Calculated properties

When SbVAs2F2 (P-6m2) is calculated with PBE+D3(BJ), the unit cell volume (Z = 1) is 99.54 Å³.
We ran DFT (PBEsol) on the W-Fe compound WFe3 (Pm-3m) and found that its unit cell volume is 45.95 Å³ and its number of atoms in the cell is 4.
When C3GeSi10 (R3m) is calculated with DFT (r2SCAN), the conventional cell volume (hexagonal axes, Z = 3) is 671.9 Å³.
We ran r2SCAN+D3(BJ)+SOC on W2C (tungsten carbide) (Pnnm) and found that its cell volume (6 atoms) is 73.84 Å³.
When Ti2TaAuHgC2 (P2/m) is calculated with DFT (PBEsol), the cell volume V (Z = 2) is 193.6 Å³.
We ran DFT (r2SCAN) on BaSr2Al3Sn3H3 (R3) and found that its volume of the unit cell (hexagonal axes, Z = 3) is 833.7 Å³.
When Ge (P43212) is calculated with DFT (LDA), the unit-cell volume (12 atoms) is 239.8 Å³.
We ran r2SCAN+D3(BJ) on the Pt-Cd-Ag compound PtCd2Ag2 (Cm) and found that its volume of the conventional unit cell is 173.5 Å³ and its number of formula units Z is 2.
We ran DFT (r2SCAN) on InGaN2 (C2) and found that its volume of the unit cell is 1388 Å³ and its number of atoms in the cell is 104.
When Fe4Si3Ge3 (C222) is calculated with DFT (r2SCAN), the unit cell volume is 501.5 Å³ and the number of formula units Z is 4.
When Pu2NI3 (C2/m) is calculated with r2SCAN+rVV10, the unit cell volume (24 atoms) is 753.4 Å³.
We ran MACE-MPA-0 (machine-learned potential) on SmCuO2 (samarium copper oxide) (R-3m) and found that its volume of the conventional unit cell (hexagonal axes, 12 atoms) is 202.0 Å³.
We ran hybrid DFT (HSE06) on Ag2CuGeS4 (I-4) and found that its unit cell volume is 336.0 Å³, its number of atoms in the cell is 16 and its volume per atom is 21.00 Å³.
We ran DFT (r2SCAN) on HfZrSe4 (hafnium zirconium selenide) (R-3m) and found that its conventional cell volume (hexagonal axes) is 401.0 Å³ and its number of atoms in the cell is 18.
We ran DFT (PBEsol) on Pd4BC (I422) and found that its volume of the conventional unit cell (Z = 2) is 138.9 Å³.
When In3Ga4AlAs8 (indium gallium aluminum arsenide) (Pm) is calculated with DFT (r2SCAN), the volume of the conventional unit cell (16 atoms) is 398.0 Å³ and the volume per atom is 24.87 Å³.
We ran DFT (PBEsol) on the Pt-Sn compound Pt3Sn (Fm-3m) and found that its unit cell volume is 260.4 Å³, its number of formula units Z is 4 and its volume per atom is 16.28 Å³.
We ran DFT (r2SCAN) on MgBeW2N4 (magnesium beryllium tungsten nitride) (R3m) and found that its conventional cell volume (hexagonal axes) is 224.2 Å³ and its number of formula units Z is 3.
We ran DFT (r2SCAN) on SrLu2S2H4 (I4/mmm) and found that its conventional cell volume (Z = 2) is 262.0 Å³ and its volume per atom is 14.55 Å³.
When the Pd-Tl compound Pd5Tl (Cmmm) is calculated with HISS, the unit cell volume (12 atoms) is 191.1 Å³.
When BaLaScZrO6 (P21) is calculated with DFT (r2SCAN), the conventional cell volume (Z = 2) is 281.2 Å³.
When the Ta-Al compound TaAl (P-3m1) is calculated with SCAN, the volume of the unit cell is 67.26 Å³, the number of formula units Z is 2 and the volume per atom is 16.82 Å³.
When Ag3In2GaS6 (C2/m) is calculated with DFT (PBEsol) (remark: doubtful: it relaxed to a cell whose proportions differ from the given one's by over 8%), the cell volume V is 535.8 Å³ and the number of atoms in the cell is 24.
When Hf2Sn3S2Se8 (P3m1) is calculated with PET-MAD-S 1.6+D3(BJ) (machine-learned potential), the volume of the unit cell is 377.4 Å³, the number of atoms in the cell is 15 and the volume per atom is 25.16 Å³.
When HF3 (P21/m) is calculated with rev-vdW-DF2 (remark: doubtful), the unit-cell volume (Z = 2) is 95.63 Å³ and the volume per atom is 11.95 Å³.
When the Sr-Pd-Ag-In compound Sr2PdAgIn4 (Amm2) is calculated with DFT (r2SCAN), the volume of the unit cell is 407.4 Å³, the number of atoms in the cell is 16 and the volume per atom is 25.46 Å³.
We ran HSE03 on the Y-Pt-Al compound Y2PtAl (Amm2) and found that its unit cell volume is 188.1 Å³, its number of formula units Z is 2 and its volume per atom is 23.51 Å³.
When CuZn2GaSe4 (copper zinc gallium selenide) (R3m) is calculated with DFT (PBEsol), the cell volume (hexagonal axes) is 535.2 Å³, the number of atoms in the cell is 24 and the volume per atom is 22.30 Å³.
When PbPN3 (Amm2) is calculated with DFT (PBEsol), the conventional cell volume is 147.7 Å³, the number of formula units Z is 2 and the volume per atom is 14.77 Å³.
When KLiGa2S4 (potassium lithium gallium sulfide) (I-4) is calculated with DFT (PBEsol), the unit cell volume is 358.6 Å³ and the number of formula units Z is 2.
When Nb2Zn (P42/mnm) is calculated with DFT (r2SCAN), the volume of the unit cell is 495.6 Å³ and the number of formula units Z is 10.
We ran DFT (r2SCAN) on NaAlF4 (sodium aluminum fluoride) (Cmcm) and found that its volume of the conventional unit cell (24 atoms) is 283.7 Å³ and its volume per atom is 11.82 Å³.